Calculated properties

TcUCr₂O₈ in Cmmm, #65; r²SCAN+U; field gradient Vzz (Cr): 2.18 ×10²¹ V/m²; field gradient's asymmetry (Cr): 0.79; quadrupole coupling size (Cr): 7.92 MHz; highest NQR line (Cr): 4.36 MHz; field gradient Vzz (Tc): -11.4 ×10²¹ V/m²; field gradient's asymmetry (Tc): 0.58
Y₃La₂Si₄ in P2₁/c, #14; r²SCAN; field gradient Vzz (La): 9.78 ×10²¹ V/m²; field gradient's asymmetry (La): 0.30; quadrupole coupling size (La): 48.7 MHz; highest NQR line (La): 10.3 MHz